Calculated properties

CsS3Br2 (P-1) was studied in r²SCAN+rVV10, where its unit cell volume (Z = 2) equals 393.2 Å³.
Within hybrid DFT (HSE06), Ta7Pd (Pm-3) is found to have a volume of the unit cell of 141.9 Å³ and a number of atoms in the cell of 8.
Within r²SCAN+rVV10, C<sub>10</sub>H<sub>8</sub>N<sub>4</sub>S (P3<sub>2</sub>21) is found to have a volume of the unit cell (Z = 3) of 710.0 Å³.
Within PET-OMAD-S (machine-learned potential), K2PdC2 (P-3m1) is found to have a conventional cell volume of 117.1 Å³, a number of atoms in the cell of 5 and a volume per atom of 23.41 Å³.
Li<sub>2</sub>BaSrCl<sub>6</sub> (P4/mmm) was studied in PET-MAD-S 1.6 (machine-learned potential), where its unit cell volume equals 223.0 Å³ and its number of atoms in the cell equals 10.
RbScF<sub>2</sub>BrCl (I4/mmm) was studied in hybrid DFT (HSE06), where its conventional cell volume equals 589.1 Å³ and its number of formula units Z equals 4.
SiGe (Pmma) was studied in SevenNet-l3i5 (machine-learned potential), where its volume of the unit cell equals 87.64 Å³, its number of formula units Z equals 2 and its volume per atom equals 21.91 Å³.
Within DFT (r2SCAN), MgCo<sub>6</sub>P<sub>4</sub> (P-6m2) is found to have a cell volume V of 122.8 Å³ and a number of formula units Z of 1.